Ni9SiTe2 (P4mm), (001) surface, slab: large
functional: DFT (r2SCAN)
adsorption energy of H by r2SCAN: -0.09 eV
adsorption energy of CO by r2SCAN: -0.04 eV
adsorption energy of H less that of CO by r2SCAN: -0.06 eV